Formula; Space group; Method; Mean on site force constant (Mn) [N/m]; Mean on site force constant (Zr) [N/m]; Mean on site force constant (Sn) [N/m]; Mean on site force constant (O) [N/m]
MnZrSnO6; P42nm; r2SCAN+U; 415; 318; 390; 222